Simulation summary

## LiCa4P3N6 [No. 229]
SCAN results
unit-cell volume: 408.9 Å³
number of formula units Z: 2
volume per atom: 14.60 Å³

## AgNCO [No. 11]
HSE06+D3 results
unit-cell volume (8 atoms): 127.6 Å³